DFT results

Calculations on the XPS La 3d signal of La$_3$Cu$_3$Sb$_4$ (I$\bar{4}$3d) (reference: fcc lanthanum, in space group 225) with r2SCAN meta-GGA yield a core-level shift of 0.42 eV, an initial-state component of the XPS chemical shift of -0.35 eV and a final-state contribution to the core-level shift of 0.77 eV.
Calculations on the XPS Dy 3d signal of bixbyite dysprosium(III) oxide (reference: dysprosium, in space group 194) with r2SCAN meta-GGA yield a core-level shift of -0.98 eV, an initial-state component of the XPS chemical shift of -3.67 eV and a final-state contribution to the core-level shift of 2.69 eV.